Calculated properties

At the r²SCAN level, Ti₆C₄Sb in Cmcm shows an absorption of a small sphere in water (400 to 700 nm) of 13 μm²/μm³ and an absorption of a small sphere in water (700 to 1350 nm) of 5.9 μm²/μm³.
According to r²SCAN+rVV10, La₈Sb₃Te₄Se in R3̄m has an absorption of a small sphere in water (400 to 700 nm) of 11 μm²/μm³ and an absorption of a small sphere in water (700 to 1350 nm) of 19 μm²/μm³.